Calculated properties

formula	space group	method	conventional cell volume [Å³]	number of formula units Z	volume per atom [Å³]
beta-Ga2O3	C2/m	MS2	211.6	4	10.58